Within DFT (r2SCAN), Sr3Fe2O5 (Immm) is found to have a theoretical density of 5.22 g/cc, a decomposition energy ΔE_d (compound minus competing phases) of 50 meV per atom and a cohesive energy (E_coh) of 5.29 eV atom⁻¹.

Within r2SCAN+rVV10, AuHg4I2 (gold mercury iodide) (I4/mmm) is found to have a theoretical density of 9.01 g/cc, a decomposition energy ΔE_d (compound minus competing phases) of 39 meV per atom, a cohesive energy (E_coh) of 1.52 eV atom⁻¹ and a D(E_F) of 0.11 per eV per atom.

Within DFT (r2SCAN), K4BN2Cl (Fdd2) is found to have a theoretical density of 1.80 g/cc, a decomposition energy ΔE_d (compound minus competing phases) of 55 meV per atom and a cohesive energy (E_coh) of 3.49 eV atom⁻¹.

CdZn3Sn4N8 (P-4) was studied in r2SCAN+rVV10, where its theoretical density equals 6.70 g/cc, its decomposition energy ΔE_d (compound minus competing phases) equals 40 meV per atom and its cohesive energy (E_coh) equals 3.74 eV atom⁻¹.

Within r2SCAN+rVV10, K2AgIrCl6 (P-3m1) is found to have a theoretical density of 3.69 g/cc, a decomposition energy ΔE_d (compound minus competing phases) of 31 meV per atom and a cohesive energy (E_coh) of 3.40 eV atom⁻¹.

Within DFT (r2SCAN), LiBa3SbO6 (R-3c) is found to have a theoretical density of 5.96 g/cc, a decomposition energy ΔE_d (compound minus competing phases) of -61 meV per atom and a cohesive energy (E_coh) of 5.00 eV atom⁻¹.

Ti4InC (titanium indium carbide) (Cmcm) was studied in DFT (r2SCAN) (remark: elastically unstable), where its theoretical density equals 5.58 g/cc.

Within DFT (r2SCAN), non-crystalline Co67Hf20Nb13 (remark: a learned potential made the glass) is found to have a density (d) of 10.580 g/cc, an average CN of 12.3, a mean nearest-neighbour bond distance of 2.688 Å and an energy of formation of -0.037 eV atom⁻¹.

amorphous Si76La18Al6 oxynitride with 59% N was studied in r2SCAN+rVV10 (remark: a learned potential made the glass), where its density (d) equals 3.663 g/cc, its elastic modulus (E) equals 132.981 GPa, its mean coordination of the cations equals 4.528, its mean nearest-neighbour bond distance equals 1.951 Å and its energy of formation equals -1.967 eV atom⁻¹.

CsLiF2 (I4/mcm) was studied in DFT (r2SCAN), where its theoretical density equals 3.77 g/cc, its decomposition energy ΔE_d (compound minus competing phases) equals 177 meV per atom and its cohesive energy (E_coh) equals 3.85 eV atom⁻¹.

Within DFT (r2SCAN), ScAu2NiB (scandium gold nickel boride) (P4/mmm) is found to have a theoretical density of 11.19 g/cc, an average nearest-neighbor distance of 2.258 Å, a unit-cell edge length a of 4.347 Å, a cell length c of 3.991 Å and a mean distance d_avg of the 2 nearest atoms from the Au site of 2.174 Å.

Within DFT (r2SCAN), Li2CdSiSe4 (I-4) is found to have a theoretical density of 4.015 g/cc, an average nearest-neighbor distance of 2.400 Å, a unit-cell edge length a of 5.926 Å, a cell length c of 11.08 Å and a mean distance d_avg of the 4 nearest atoms from the Li site of 2.574 Å.

amorphous Hf68Si32 oxide was studied in r2SCAN+rVV10 (remark: a learned potential made the glass), where its density (d) equals 7.029 g/cc, its elastic modulus (E) equals 118.609 GPa, its mean coordination of the cations equals 5.502, its mean nearest-neighbour bond distance equals 1.988 Å and its energy of formation equals -3.448 eV atom⁻¹.

CaNiSe2 (calcium nickel selenide) (Cmcm) was studied in DFT-PBEsol, where its theoretical density equals 4.882 g/cc, its average nearest-neighbor distance equals 2.460 Å, its unit-cell edge length a equals 3.938 Å, its lattice parameter b equals 19.94 Å, its cell length c equals 4.448 Å and its mean radius of the first coordination shell around the selenium site equals 2.296 Å.

amorphous Ge14Sb14As8Te64 was studied in r2SCAN+rVV10 (remark: a learned potential made the glass), where its density (d) equals 5.585 g/cc, its elastic modulus (E) equals 20.465 GPa, its average CN equals 2.643, its mean nearest-neighbour bond distance equals 2.764 Å and its energy of formation equals 0.048 eV atom⁻¹.

InIrO4 (indium iridium oxide) (P21/c) was studied in DFT (r2SCAN), where its theoretical density equals 8.74 g/cc, its decomposition energy ΔE_d (compound minus competing phases) equals 24 meV per atom, its cohesive energy (E_coh) equals 4.70 eV atom⁻¹ and its D(E_F) equals 0.16 per eV per atom.

HfMo8Al intermetallic (C2/m) was studied in DFT (r2SCAN), where its theoretical density equals 10.10 g/cc, its decomposition energy ΔE_d (compound minus competing phases) equals 103 meV per atom, its cohesive energy (E_coh) equals 5.55 eV atom⁻¹ and its D(E_F) equals 0.62 per eV per atom.

B2 ZrCo (Pm-3m) was studied in DFT (r2SCAN), where its theoretical density equals 7.54 g/cc, its decomposition energy ΔE_d (compound minus competing phases) equals -128 meV per atom, its cohesive energy (E_coh) equals 5.53 eV atom⁻¹ and its D(E_F) equals 0.52 per eV per atom. In the lab, it shows a density of 7.7 g/cm³.

Hf0.69La0.31O1.061N0.523 glass was studied in r2SCAN+rVV10 (remark: a learned potential made the glass), where its density (d) equals 8.487 g/cc, its elastic modulus (E) equals 112 GPa, its mean coordination of the cations equals 6.00, its mean nearest-neighbour bond distance equals 2.252 Å and its energy of formation equals -3.03 eV atom⁻¹.

ordered GeSe0.25S0.75 (Pm) was studied in r2SCAN+rVV10, where its theoretical density equals 4.17 g/cc.

Within r2SCAN+rVV10, TeO3 (P-31c) is found to have a theoretical density of 6.62 g/cc, a decomposition energy ΔE_d (compound minus competing phases) of 40 meV per atom and a cohesive energy (E_coh) of 3.74 eV atom⁻¹. When TeO3 (R-3c) is measured, the density is 5.1 g/cm³.

Within r2SCAN+rVV10, Si0.58Al0.42O0.876N0.609 glass (remark: a learned potential made the glass) is found to have a density (d) of 2.862 g/cc, an elastic modulus (E) of 160.160 GPa, a mean coordination of the cations of 4.167, a mean nearest-neighbour bond distance of 1.756 Å and an energy of formation of -2.207 eV atom⁻¹.

Within DFT (r2SCAN), YSb3 (yttrium antimonide) (P63/mmc) (spin polarisation off) is found to have a theoretical density of 6.93 g/cc, a cohesive energy (E_coh) of 3.36 eV atom⁻¹ and a D(E_F) of 0.516 per eV per atom.

Within DFT (r2SCAN), GdCo5 (P6/mmm) is found to have a theoretical density of 9.02 g/cc. In the lab, it shows a density of 8.828 g/cm³ (CaCu5 type, X-ray density).